Calculated properties

| Crystal | Symmetry | System | Method | Remark | Result |
|---|---|---|---|---|---|
| orthorhombic calcium metaplumbate | - | - | HSE06 + SOC | - | Seebeck coefficient at zero doping and T = 900 K -499 μV/K |
| Mo$_4$Co$_2$NiPt | Pmm2 | - | DFT-r2SCAN | - | volume per atom 13 Å³ per atom |
| MgHfPtZn | F$\bar{4}$3m | - | DFT-r2SCAN | - | DOS near E$_F$ (about ±0.4 eV) 0.367 states/eV per atom |
| Ni3Si2 | Cmcm | (110) surface, no spin | DFT-r2SCAN | - | vacuum work function 4.9 eV |
| niobium gallium carbide MAX phase | P6$_3$/mmc | - | GAM | - | DOS near E$_F$ (about ±0.2 eV) 0.402 states/eV per atom |
| Cu2ZrTeS2 | C2/m | holes | r2SCAN + SOC | The undoped crystal's own electrons and holes change the coefficient by 10 μV/K or more up to 10¹⁹ per cm³ at 600 K and up to 10¹⁹ at 900 K, and the second set's often at heavier doping and lower temperature too. Those values hang on the gap, and on giving electrons and holes the same relaxation time. r2SCAN usually makes a gap too narrow. HSE06 gives these bands a gap of 0.65 eV | maximum power factor divided by relaxation time at 300 K 6.7 ×10¹⁰ W/(m K² s); maximum power factor divided by relaxation time at 600 K 13 ×10¹⁰ W/(m K² s); maximum power factor divided by relaxation time at 900 K 16 ×10¹⁰ W/(m K² s) |
| V2WO8 | Cm | - | DFT-r2SCAN | - | shear modulus G 49 GPa; modulus of elasticity 126 GPa |
| Hg3TeO6 | Ia-3 | - | r2SCAN shifted to the HSE06 gap | - | long-wavelength limit of the optical refractive index n$_∞$ 2.06; high-frequency relative permittivity 4.26; real refractive index (589 nm) 2.13; direct absorption edge (α = 1 μm⁻¹) 3.42 eV; computed absorption onset relative to the band gap 0.87 eV; direct absorption edge (α = 10 μm⁻¹) 4.33 eV |